r²SCAN gives trigonal magnesium zinc oxide (MgZnO2) (space group P3m1) a unit cell volume of 47.23 Å³, a number of formula units Z of 1 and a volume per atom of 11.81 Å³.

GFN1-xTB (tight binding) gives B3P2N (space group Imm2) a unit cell volume (12 atoms) of 116.9 Å³ and a volume per atom of 9.739 Å³.

PBEsol gives rhombohedral potassium niobium sulfide (KNbS3) (space group R-3) a unit cell volume (hexagonal axes) of 745.4 Å³, a number of formula units Z of 6 and a volume per atom of 24.85 Å³.

PBE gives PtCu2 (space group C2/m) a unit cell volume (12 atoms) of 159.7 Å³ and a volume per atom of 13.30 Å³.